DFT results

OFR2 run on RuCuGaAl (space group F-43m) finished: conventional cell volume = 209.4 Å³, number of formula units Z = 4, volume per atom = 13.09 Å³
PET-OMAD-S (machine-learned potential) run on zinc-blende ZnSe (space group F-43m) finished: unit cell volume (Z = 4) = 179.0 Å³, volume per atom = 22.37 Å³
LDA run on AlGaAs2 (space group #10) finished: volume of the conventional unit cell = 182.5 Å³, number of atoms in the cell = 8
SevenNet-0 (machine-learned potential) run on TiCaBaSe4 (space group #11) finished: unit cell volume = 415.8 Å³, number of atoms in the cell = 14, volume per atom = 29.70 Å³
r2SCAN run on Ta2Nb2TiN5 (space group #156) finished: unit cell volume = 106.1 Å³, number of formula units Z = 1
HSE06 run on GaAgSeTe (space group #24) finished: unit cell volume = 447.3 Å³, number of formula units Z = 4, volume per atom = 27.95 Å³
vdW-DF-cx run on B2 AlPd (space group #221) finished: conventional cell volume = 28.36 Å³, number of formula units Z = 1, volume per atom = 14.18 Å³
optB86b-vdW run on C15 Ir2Gd finished: unit-cell volume = 432.5 Å³, number of atoms in the cell = 24, volume per atom = 18.02 Å³
PBE run on Sr2HfZrO6 (space group P21/c) finished: conventional cell volume = 280.4 Å³, number of atoms in the cell = 20, volume per atom = 14.02 Å³
vdW-DF-cx run on InRb2CsBr4 (space group #10) finished: unit cell volume = 327.3 Å³, number of formula units Z = 1
PBEsol run on Al3NiRu (space group #107) finished: cell volume = 130.2 Å³, number of atoms in the cell = 10, volume per atom = 13.02 Å³
r2SCANh run on Ga3Ca3SbSi2O14 (space group #150) finished: unit cell volume = 282.0 Å³, number of atoms in the cell = 23
r2SCAN+U run on MoFeNaO5 (space group #156) finished: unit-cell volume = 438.4 Å³, number of atoms in the cell = 32
r2SCAN run on IrCu2O5 (space group #65) finished: cell volume V = 407.0 Å³, number of atoms in the cell = 32
rVV10 run on Na3SeH (space group Pm-3m) finished: unit-cell volume = 92.66 Å³, number of atoms in the cell = 5
HSE06 run on Nb2Ta2Hf (space group #2) finished: volume of the conventional unit cell (5 atoms) = 94.14 Å³, volume per atom = 18.83 Å³
r2SCAN+rVV10 run on TaVO4 (space group #22) (remark: not the ground state) finished: unit-cell volume (24 atoms) = 287.9 Å³, volume per atom = 12.00 Å³
r2SCAN run on Al2YErO6 (space group #26) finished: cell volume (20 atoms) = 201.8 Å³
r2SCAN+rVV10 run on CuAg2AsSe2S2 (space group #31) finished: conventional cell volume = 346.7 Å³, number of formula units Z = 2
r2SCAN run on Ga8Co2Mn (space group #139) finished: cell volume = 351.6 Å³, number of atoms in the cell = 22, volume per atom = 15.98 Å³
PBEsol+U run on cobalt sulfarsenide (space group #29) finished: volume of the conventional unit cell = 167.6 Å³, number of formula units Z = 4
r2SCAN+rVV10 run on Cs2RbCuS2 (space group C2/c) finished: volume of the conventional unit cell = 873.1 Å³, number of formula units Z = 4
PBE run on Al2GaInN4 (space group #8) finished: volume of the conventional unit cell = 389.6 Å³, number of formula units Z = 4
PBEsol run on FeTi3Co4 (space group #229) finished: unit-cell volume = 193.3 Å³, number of formula units Z = 2
PBEsol run on Ni4Hf3Ge2Si2 (space group #71) finished: unit cell volume (Z = 2) = 309.1 Å³, volume per atom = 14.05 Å³
rigid-ion Morse (force field) run on BaSrGe2O6 (space group Fm-3m) finished: volume of the unit cell (40 atoms) = 465.1 Å³
r2SCAN run on Sn2RbCsI6 (space group #26) finished: unit cell volume = 935.6 Å³, number of atoms in the cell = 20
HSE06 run on RbScF2BrCl (space group I4/mmm) finished: unit cell volume = 589.1 Å³, number of formula units Z = 4
PBE run on CoDy2K3Rb (space group #63) finished: unit cell volume = 1450 Å³, number of formula units Z = 4, volume per atom = 51.79 Å³
PBEsol run on CaYB2Se6 (space group R-3) finished: cell volume V (hexagonal axes) = 768.9 Å³, number of atoms in the cell = 30, volume per atom = 25.63 Å³
HSE06 run on Al4NiPt2Cu (space group #47) finished: unit-cell volume (8 atoms) = 107.5 Å³
r2SCAN+rVV10 run on Ge2SSe (space group #166) finished: volume of the conventional unit cell (hexagonal axes) = 247.1 Å³, number of formula units Z = 3